Simulation summary

r2SCAN+rVV10 predicts that melt-quenched amorphous B₅₇C₂₅N₁₈ (at.%, 1.877 g/cm3) (remark: a learned potential made the glass) has a Young's modulus E of 159 GPa, an average CN of 3.48, an average bond length of 1.574 Å, an energy of formation of -0.0722 eV/atom and a hydrostatic pressure P of -2.1 GPa.

r²SCAN gives RbGeB₃O₇ in Pna2₁ an average electron effective mass of 0.60 m0.

r²SCAN predicts that La2PtCu3 in Fmmm has an interband contribution to ε2 at 0.5 eV of 43, an interband contribution to ε2 at 0.75 eV of 44, an interband contribution to ε2 at 1 eV of 41, an interband contribution to ε2 at 1.25 eV of 31, an interband contribution to ε2 at 1.5 eV of 17 and an interband contribution to ε2 at 2 eV of 7.2.

r²SCAN gives Ni7Pt3 in C2/m a cell volume per atom of 12.2 A^3/atom.

HSE06+SOC predicts that holes in MgHgSe₂ in P3m1 has a maximum power factor divided by relaxation time at 300 K with a Seebeck coefficient magnitude of at least 100 μV/K of 5.2 ×10¹⁰ W/(m K² s).

r2SCAN+rVV10 predicts that melt-quenched amorphous Sb₃₇Te₅₅Se₈ (at.%) (remark: a learned potential made the glass) has a density ρ of 5.82 g/cm3.

r²SCAN gives Y₄GeCBi in Cmcm a N(EF) of 0.55 per eV per atom.

r2SCAN shifted to the HSE06 gap gives Li₂SrCu₂N₂ in I4₁/amd an ordinary index no at 589 nm (E ⊥ c) of 3.02 and a c-axis refractive index at 589 nm of 2.71.